Simulation summary

compound	space group	method	result
FeCo$_3$Ni$_3$	R3m, No. 160	MACE-MPA-0 (machine-learned potential)	volume of the unit cell (hexagonal axes) 233.3 Å³; number of formula units Z 3; volume per atom 11.11 Å³
Sn$_3$Si	P3m1, No. 156	PBEsol	volume of the unit cell 129.1 Å³; number of atoms in the cell 4